When Ta2Nb2Ru intermetallic (I4/mmm) is calculated with PBEsol+DMFT, the electronic heat capacity coefficient γ is 7.875 mJ/(mol K²).